Computed values

| formula | symmetry | theory | result |
|---|---|---|---|
| ordered CuGaTe0.5S1.5 | C2, #5 | DFT-r2SCAN | single-crystal elastic constant C44 47.5 GPa; single-crystal elastic constant C55 32.0 GPa; single-crystal elastic constant C66 48.4 GPa; single-crystal elastic constant C15 -13.3 GPa; single-crystal elastic constant C25 0.6 GPa; single-crystal elastic constant C35 13.7 GPa |
| Rb2PtH4 (rubidium platinum hydride) | P4_2/mnm, #136 | DFT-r2SCAN | electron Fröhlich coupling constant 4.88; E_b (electron polaron) 104 meV; electron polaron mass 3.3 m0; ⟨ħω_LO⟩ 20 meV |
| Fe2Pt3Pd7 | C2/m | r²SCAN+rVV10 | N(E) within ~0.4 eV of E_F 0.817 states/eV per atom; spin polarization P close to the Fermi level -29.39 %; largest local magnetic moment (spin contribution) 3.564 Bohr magnetons |
| BiCd2O2(AsO4) | Cmc2_1, #36 | DFT-r2SCAN | crystal density 7.09 g/cm^3; energy relative to competing phases -26 meV per atom; E_coh per atom 3.84 eV atom⁻¹ |